Computed values

Crystal	Space group	Case	Theory	Remark	Result
Rh3V2Si	Cmmm	-	r2SCAN with spin–orbit coupling	-	spin magnetization μ₀M 0.08 T
K2CrPu3O12	Cm	-	r2SCAN+U	-	energy above the ground-state hull 231 meV/atom; crystal density 5.68 g cm⁻³
black zinc diphosphide	-	CB electrons	HSE06 with spin–orbit coupling	-	Seebeck coefficient α for a doping density of 1e+18/cm³ at 300 K -424 uV/K; Seebeck coefficient α for a doping density of 1e+19/cm³ at 300 K -244 uV/K; Seebeck coefficient α for a doping density of 1e+20/cm³ at 300 K -145 uV/K; Seebeck coefficient α for a doping density of 1e+21/cm³ at 300 K -43 uV/K
HfPu3O7	Cmcm	-	r2SCAN+U	-	energy above the ground-state hull 11 meV/atom; crystal density 10.81 g cm⁻³
SrAm2P2O8	R-3m	-	r2SCAN meta-GGA	-	electron DOS mass mde 0.25 m_0; Nc at 300 K 3.1e+18 cm^-3; energy offset of the next same-spin conduction band 0.43 eV; ΔE from CBM to opposite-spin CBM 0.61 eV; hole effective mass mh* 28 m_0; hole DOS effective mass 18 m_0
Zn2STe	R3m	+1.8% shear strain between [0001] and [1-100]	r2SCAN meta-GGA	without LO-TO splitting	highest phonon wavenumber at q = 0 (without LO–TO splitting) 326 cm-1
Pt6Y2B	P-3m1	-	r2SCAN meta-GGA	-	average Bader volume of Y 12.8 Å3; average Bader volume of Pt 19.5 Å3; average Bader volume of B 5.7 Å3
Zr2S3Te	Pm	-	rev-vdW-DF2	doubtful: it includes the strain energy of another functional's geometry	formation energy per atom -1.5 eV per atom